formula; space group; system; functional; remark; result
Mg2AsPO7; Cm, No. 8; -; DFT-r2SCAN; has imaginary modes; "most imaginary phonon frequency -32 cm-1; highest phonon frequency 1162 cm-1; highest longitudinal phonon frequency at gamma 1162 cm-1"
La5MgIn4; P4/mmm; -; DFT-r2SCAN; -; "field gradient Vzz (Mg) 0.84 ×10²¹ V/m²; field gradient's asymmetry (Mg) 0.00; quadrupole coupling size (Mg) 4.05 MHz; highest NQR line (Mg) 1.21 MHz"
PbZrO4; P2/c, No. 13; temperature: 300; Boltzmann equation in r2SCAN; -; "mean lattice thermal conductivity at 300 K by the Boltzmann equation in r2SCAN 8.89 W/(m K); lattice thermal conductivity in its worst direction at 300 K by the Boltzmann equation in r2SCAN 6.84 W/(m K); ratio of the best direction's lattice thermal conductivity to the worst's at 300 K by the Boltzmann equation in r2SCAN 1.52; mean width of the phonons, as a share of their frequency, at 300 K by the Boltzmann equation in r2SCAN 1.75 %; share of the lattice thermal conductivity that is tunnelling between modes at 300 K by the Boltzmann equation in r2SCAN 4.14 %"
a-Ga-In-Sn-O (cation ratio Ga:In:Sn = 48:28:24); -; -; r2SCAN+rVV10; a learned potential made the glass; "harmonic heat capacity (100 K) 0.173 J/(g K); harmonic heat capacity (150 K) 0.259 J/(g K); harmonic heat capacity (200 K) 0.325 J/(g K); harmonic heat capacity (250 K) 0.376 J/(g K); harmonic heat capacity (300 K) 0.412 J/(g K); harmonic heat capacity (400 K) 0.460 J/(g K)"